DFT results

With r2SCAN, we obtain for Ge<sub>4</sub>Ir<sub>3</sub>PdSr<sub>2</sub> (P-4m2, tetragonal) a field gradient Vzz (Sr) of 2.21 ×10²¹ V/m², a field gradient's asymmetry (Sr) of 0.65, a quadrupole coupling size (Sr) of 16.3 MHz, a highest NQR line (Sr) of 2.62 MHz, a field gradient Vzz (Pd) of 8.05 ×10²¹ V/m² and a field gradient's asymmetry (Pd) of 0.00.

Calculations on 1T-Se<sub>2</sub>Ti with SCAN yield a bulk modulus of 29 GPa.

With r2SCAN, we obtain for B<sub>2</sub>Co<sub>3</sub>Mg (P6<sub>4</sub>22, hexagonal) a net moment of 0.0 μB/atom.

Calculations on beta-B<sub>3</sub>Si with r2SCAN yield a rms displacement along one axis at 298 K (Si) of 0.064 Å and a rms displacement along one axis at 298 K (B) of 0.061 Å.

With r2SCAN+rVV10, we obtain for Cs2PtBr3Cl (Amm2) a mean Bader basin volume (Cs) of 37.9 Å³, a mean Bader basin volume (Pt) of 28.6 Å³, a mean Bader basin volume (Br) of 37.7 Å³ and a mean Bader basin volume (Cl) of 31.2 Å³.

Calculations on AlMg<sub>5</sub>Zn<sub>6</sub> (Immm, orthorhombic) with r2SCAN yield a plasma frequency of 7.87 eV, a rms Fermi velocity of 11.7 ×10⁵ m/s, a resistivity times mean free path of 9.66 ×10⁻¹⁶ Ω m², a lowest plasma frequency of 7.85 eV, a highest plasma frequency of 7.88 eV and a resistivity times mean free path along best axis of 9.58 ×10⁻¹⁶ Ω m².

Calculations on a substitutional vanadium impurity at the Zn site in HO<sub>8</sub>P<sub>2</sub>RbZn<sub>2</sub> (P-1, triclinic) (site 2i at 0.31 0.39 0.89) with DD-RSH-CAM yield a transition level above valence band (+2/+1) of 2.00 eV, a transition level below conduction band (+2/+1) of 7.15 eV, a transition level above valence band (+1/0) of 5.71 eV, a transition level below conduction band (+1/0) of 3.44 eV, a transition level above valence band (0/-1) of 8.84 eV and a transition level below conduction band (0/-1) of 0.31 eV.

With r2SCAN, we obtain for GaO<sub>4</sub>Ta (Pna2<sub>1</sub>, orthorhombic) (at 300 K) a lattice thermal conductivity within one 100 nm grain (a) of 2.5 W/(m K), a lattice thermal conductivity within one 100 nm grain (b) of 3.2 W/(m K) and a lattice thermal conductivity within one 100 nm grain (c) of 3.7 W/(m K).

With PBEsol, we obtain for Ag<sub>2</sub>Si<sub>2</sub>Yb (I4/mmm, tetragonal) (remark: doubtful: the average over energy may be far from the value at the Fermi level itself, and can even change the other way) a density of states within about 0.4 eV of the Fermi level of 2.418 states/eV per atom.

With r2SCAN+rVV10, we obtain for Cs2BaThSe4 (P2/m) an energy above hull of 0.0 meV/atom, a cohesive energy of 4.58 eV/atom, a density of 5.28 g/cm³ and a formation energy with spin-orbit coupling of -1.966 eV/atom.

Calculations on CoGaMnPt (F-43m, cubic) with r2SCAN yield an interband ε2 (0.5 eV) of 30, an interband ε2 (0.75 eV) of 7.8, an interband ε2 (1 eV) of 4.7, an interband ε2 (1.25 eV) of 4.9, an interband ε2 (1.5 eV) of 7.8 and an interband ε2 (2 eV) of 11.

Calculations on CuLa<sub>5</sub>Mg<sub>4</sub> (P4/mmm, tetragonal) with r2SCAN yield a volume of 30 Å³/atom.

Calculations on Ba<sub>3</sub>Fe<sub>2</sub>O<sub>6</sub> (I4/mmm, tetragonal) with r2SCAN (remark: without scattering by spins) yield a lattice thermal conductivity along a at 300 K by the Boltzmann equation in r2SCAN of 5.04 W/(m K), a lattice thermal conductivity along b at 300 K by the Boltzmann equation in r2SCAN of 5.04 W/(m K), a lattice thermal conductivity along c at 300 K by the Boltzmann equation in r2SCAN of 3.49 W/(m K), a mean lattice thermal conductivity with one isotope of each element at 300 K by the Boltzmann equation in r2SCAN of 4.54 W/(m K) and a lattice thermal conductivity in its best direction at 300 K by the Boltzmann equation in r2SCAN of 5.04 W/(m K).

With r2SCAN, we obtain for Co<sub>7</sub>Pt<sub>3</sub> (C2/m, monoclinic) a plasma frequency of 5.61 eV, a rms Fermi velocity of 4.66 ×10⁵ m/s, a resistivity times mean free path of 9.89 ×10⁻¹⁶ Ω m², a lowest plasma frequency of 5.36 eV, a highest plasma frequency of 5.84 eV and a resistivity times mean free path along best axis of 8.59 ×10⁻¹⁶ Ω m².

With r2SCAN+rVV10, we obtain for ordered FeTe<sub>0.25</sub>Se<sub>0.75</sub> (Amm2, orthorhombic) (at 300 K) a lattice thermal conductivity of 4.9 W/(m K), an isotopically pure lattice thermal conductivity of 5.0 W/(m K), a lattice thermal conductivity in 100 nm grains of 3.2 W/(m K), a lattice thermal diffusivity of 2.8 mm²/s, an isochoric heat capacity of 1.76 MJ/(m³ K) and a heat capacity weighted anharmonic linewidth percent of frequency of 1.3.

With r2SCAN with HSE06 band edges, we obtain for the BeTe(001)–HfGe interface (remark: this method failed its lab check) an electron barrier of 1.50 eV and a hole barrier of 0.90 eV.